Computed values

* Cs3Sc3Zr2S10 (Cm): r2SCAN high-frequency dielectric constant 5.24